Computed values

[r2SCAN with HSE06 band edges] ZnSnP14 (Pnma), S dopant on a P site, crystallographic site 8d, x/a = 0.14, y/b = 0.05, z/c = 0.12: emission width at 300 K (hole capture at charge 0) = 0.43 eV
[r2SCAN with HSE06 band edges] Al2GeO4F2 (Pnma), S on F's site (remark: further charges may be stable): emission width at 300 K (hole capture at charge -1) = 0.67 eV
[r2SCAN with HSE06 band edges] Y3ScO6 (Ia-3), Y vacancy: emission width at 300 K (electron capture at charge -2) = 0.67 eV
[r2SCAN with HSE06 band edges] cotunnite hafnia, Ta dopant on a Hf site (remark: further charges may be stable): emission width at 300 K (hole capture at charge 0) = 0.59 eV
[r2SCAN with HSE06 band edges] orthorhombic perovskite bismuth indate (Pna21), Cl dopant on an O site, 4a site at (0.17, 0.16, 0.23): emission width at 300 K (hole capture at charge 0) = 0.66 eV
[r2SCAN+rVV10 with HSE06 band edges] As2Se3 (arsenic selenide) (C2/m), Ge dopant on an As site, Wyck. 4i, x/a = 0.3, y/b = 0, z/c = 0.86: emission width at 300 K (electron capture at charge 0) = 0.24 eV
[r2SCAN with HSE06 band edges] RuSi4P4 (P1), S on P's site, site 1a at 0.16 0.02 0.32 (remark: further charges may be stable): emission width at 300 K (hole capture at charge -1) = 0.34 eV
[r2SCAN+rVV10 with HSE06 band edges] Y2TeSe2 (Immm), N on Te's site (remark: further charges may be stable): emission width at 300 K (electron capture at charge 0) = 0.34 eV